Computed values

an optimally tuned hybrid with spin-orbit coupling predicts that cesium silver bismuth bromide (Fm-3m, cubic) has a computed bandgap energy of 2.63 eV. In experiments on Cs2AgBiBr6 (Fm-3m), the band gap is 2.3 eV (indirect).
MACE-MPA-0 (machine-learned potential) predicts that B2 AuZn (Pm-3m) (+1% uniaxial strain along [111]) has a minimum optical phonon frequency ω_min at the Γ point (imaginary modes negative) of 116.4 cm-1.
PBE gives LaTh2 (P6/mmm, hexagonal) an enthalpy of formation of 0.17 eV per atom.
r2SCAN gives CuMnTeI (I212121, orthorhombic) a volumetric mass density of 5.22 g/cm3, a signed distance to the hull of all other phases (positive above) of 118 meV/atom and a cohesion energy of 3.03 eV per atom.
PET-OMAD-S (machine-learned potential) gives ordered LiZn0.75Cd0.25As (P-43m, cubic) an average volume per atom of 17.7 Å3/atom.
PBEsol gives antifluorite lithium telluride (+2.4% uniaxial strain along [111]) (remark: without LO-TO splitting) a highest-frequency Γ mode without LO–TO splitting of 304 cm-1.
r2SCAN predicts that half-Heusler TiPtSn has a volumetric mass density of 10.14 g/cm3, a signed distance to the hull of all other phases (positive above) of -263 meV/atom and a cohesion energy of 5.48 eV per atom.
r2SCAN gives Mn6Be7 (R-3m, rhombohedral) an average volume per atom of 10.3 Å3/atom.